ordered In0.5Ga0.5Te, neutral Te-on-Ga antisite in a sheet, 36-atom cell; GGA-PBEsol (remark: doubtful); WF: 4.5 eV
Sc3InO2(011) in Pmmn; r2SCAN+rVV10; WF: 3.7 eV
Tc2PdPt8(112) in C2/m; r²SCAN; WF: 5.5 eV
YAu3(010) in Pmmn, terminated by a half layer of Au over a half layer of Au and YAu; r²SCAN; WF: 4.3 eV
Y5AuTe4(001) in I4/m, 12.1 Å film; HSE; WF: 3.3 eV
La2YRhAl3Si2(031) in Amm2, terminated by Al over Al and Si; r²SCAN; WF: 4.1 eV
Na2Pt3Al9(100) in Cmcm; r²SCAN; WF: 3.5 eV
ordered Hf0.2Zr0.8C(110) in I4/mmm; GGA-PBEsol; WF: 4.2 eV
La2RhSi3 in P6/mmm, (0001) surface, ending in half a plane of La over RhSi3; r²SCAN; WF: 1.8 eV
Zr2Co(110) in I4/mcm, terminated by 2 Zr over Zr; r²SCAN; WF: 3.5 eV
BaCuSi(11-24) in P6_3/mmc; r²SCAN; WF: 2.9 eV
Sc6InS3(001) in P2_1/m, terminated by In over Sc; r²SCAN; WF: 3.8 eV